Computed values

Within r²SCAN+U, YNMO [No. 12] is found to have an effective density of valence states at 300 K of 2.2e+19 per cm³, a distance to the next valence band of its spin of 0.40 eV and a distance to the valence top of the other spin of 0.69 eV.
La6Rh3Pt [No. 11] was studied in r2SCAN, where its resistivity times mean free path along worst axis equals 37.7 ×10⁻¹⁶ Ω m².
A nitrogen-site vacancy in Hf2N2Se [No. 194] was studied in r²SCAN with HSE06 band edges (remark: further charges may be stable), where its transition level above valence band (+3/+2) equals 0.19 eV, its transition level below conduction band (+3/+2) equals 1.28 eV, its transition level above valence band (+2/+1) equals 0.40 eV, its transition level below conduction band (+2/+1) equals 1.07 eV, its transition level above valence band (+1/0) equals 1.46 eV and its transition level below conduction band (+1/0) equals 0.01 eV.
K(H2S)(SeH) [No. 8] was studied in HSE06, where its volume equals 22 Å³/atom.
Cu2MnInSe4 [No. 121] was studied in r2SCAN, where its bulk modulus equals 61 GPa.
A fluorine-site vacancy in SrCF [No. 12] was studied in r²SCAN with HSE06 band edges, where its zero phonon line (hole capture at charge 0) equals 3.92 eV, its mean phonon energy (hole capture at charge 0) equals 29 meV and its emission peak if radiative (hole capture at charge 0) equals 2.76 eV.
Zr3CoGe2 [Pnma] was studied in r2SCAN, where its formation energy equals -0.7 eV/atom.
Within r²SCAN+U, a neutral yttrium-site vacancy in A-site-ordered perovskite YMn3Al4O12 (Y-rich) is found to have a formation energy of 13.3 eV.
Within HSE06, Cs2ReI2Cl4 [No. 139] is found to have a computed least direct gap of 2.90 eV.
silver cyanide [No. 183] was studied in rev-vdW-DF2, where its electron effective mass equals 0.36 m_e.
amorphous (Al2O3)0.65(P2O5)0.24(B2O3)0.11 was studied in r²SCAN+rVV10 (remark: a learned potential made the glass; this method failed its lab check; its conductivities tend to be low), where its Allen-Feldman thermal conductivity (600 K) equals 1.21 W/(m K).
ordered ZnSe0.4S0.4Te0.2 [No. 44] was studied in PBEsol, where its formation energy equals -0.7 eV/atom.
TaCu [No. 59] was studied in r2SCAN, where its wavelength (dip in reflectance) equals 520 nm and its reflectance (dip in reflectance) equals 52 %.
Within r2SCAN, Ti5Si3 [P63/mcm] (remark: without LO-TO splitting) is found to have a highest zone-center phonon of 451 cm-1.
Ba on InAs(110) was studied in r²SCAN with HSE06 band edges (remark: this method failed a lab check: a barrier's change between two contacts on one III–V crystal; this method failed a lab check: a barrier's change between two nitrides or other such compounds on Si or Ge), where its electron barrier equals -0.384 eV and its hole barrier equals 0.633 eV.
Within r²SCAN with HSE06 band edges, ytterbium substituting for germanium in ordered BeGeAs0.5P1.5 [No. 5] (in the growth that favours it most) (remark: further charges may be stable) is found to have a formation energy with Fermi level at valence band top (charge -1) of 3.13 eV and a formation energy with Fermi level at valence band top (charge -2) of 4.97 eV.